According to r2SCAN+rVV10, P63/mmc BN(0001) on Cmce KO(110) has a work of separation W_sep of 0.404 J/m2, a d_min (film–substrate) of 1.60 Å and a potential step due to the interface dipole of 1.66 eV.